| formula | space group | method | result |
|---|---|---|---|
| Ge4Se3S | R3m, no. 160 | r2SCAN+rVV10 | cell volume (hexagonal axes) 554.2 Å³; number of formula units Z 3 |
| rocksalt tantalum monocarbide | - | DFT-PBEsol | volume of the conventional unit cell (Z = 4) 87.51 Å³ |
| HfGeN2O | Cc, no. 9 | DFT-PBE | unit-cell volume (Z = 4) 349.4 Å³ |
| V5Al2C3 | R-3m, no. 166 | DFT-r2SCAN | conventional cell volume (hexagonal axes) 337.5 Å³; number of formula units Z 3 |
| NiPtGa | Pnma, no. 62 | DFT-r2SCAN | cell volume V 158.8 Å³; number of atoms in the cell 12 |
| Rb3ClBr2 | P-3m1, no. 164 | DFT-r2SCAN | cell volume V 238.0 Å³; number of atoms in the cell 6 |
| PaSe2S | P21/m, no. 11 | r2SCAN+rVV10 | unit cell volume 195.1 Å³; number of atoms in the cell 8 |
| CsPdO6Br | P312, no. 149 | DFT-PBEsol | cell volume (9 atoms) 147.5 Å³ |
| CaMgBiI | R-3m | r2SCAN+D3(BJ) | cell volume V (hexagonal axes, 24 atoms) 817.4 Å³ |
| orthorhombic PtSi | Pnma | DFT-PBEsol | volume of the conventional unit cell (8 atoms) 119.1 Å³ |
| SiGe3 | Cm, no. 8 | GFN1-xTB (tight binding) | conventional cell volume 568.3 Å³; number of atoms in the cell 24 |
| In5Ge | Cmmm, no. 65 | MACE-MPA-0 (machine-learned potential) | cell volume V (Z = 2) 312.1 Å³ |
| InB2P3 | P63/m | rVV10 | unit cell volume (Z = 2) 236.2 Å³; volume per atom 19.68 Å³ |
| Hf2TaSe4Te2 | C2/m, no. 12 | rVV10 | unit cell volume 484.9 Å³; number of formula units Z 2 |
| BiAsO3 | P-1, no. 2 | r2SCAN+rVV10 | conventional cell volume 332.6 Å³; number of formula units Z 4 |
| In4AlPSb4 | I-4m2, no. 119 | DFT-r2SCAN | unit cell volume 639.3 Å³; number of formula units Z 2 |